r²SCAN run on Fe1 La2 Sb4 in P-4m2 finished: largest atomic moment = 2.86 μB, magnetisation = 0.00 T, size of the spin polarisation at Fermi level = 0.0 %
r²SCAN run on Cu4 F18 Mn5 in C2 finished: largest atomic moment = 4.11 μB, magnetisation = 0.18 T, lead of parallel spins over the best other order = -60 meV per magnetic atom
r²SCAN run on CsClO4 (cesium perchlorate) in Pnma finished: net moment = 0.00 μB/atom
r²SCAN run on Co1 Mn1 P2 in Pmc21 finished: energy of formation = -0.53 eV/atom
r²SCAN+rVV10 run on As3 Ge3 Rb1 in Pnma finished: density = 4.80 g/cm³, energy above competing phases = -10 meV/atom, cohesive energy = 3.43 eV/atom
r²SCAN+U run on Mn1 O4 Te1 in I-4 finished: energy of formation = -1.26 eV/atom
GGA-PBE run on fluorite calcium fluoride finished: hole mass (harmonic mean over directions) = 2.039 m_e
r²SCAN run on Bi2 Cl1 O4 Sc1 in P4/mmm finished: density = 7.40 g/cm³, energy above competing phases = 20 meV/atom, cohesive energy = 4.77 eV/atom
r²SCAN run on LaTiO3 in R-3c finished: states at Fermi level = 0.28 per eV per atom
GGA-PBE run on Re3P in Cmcm finished: net moment = 0.00 μB/atom
GGA-PBE run on As3 Be2 Sb1 Sr2 in Imm2 finished: density = 5.01 g/cm³, energy above competing phases = 16 meV/atom, cohesive energy = 3.41 eV/atom, states at Fermi level = 0.04 per eV per atom
HSE run on Li2 Mg1 Si1 in F-43m finished: energy of formation = -0.27 eV/atom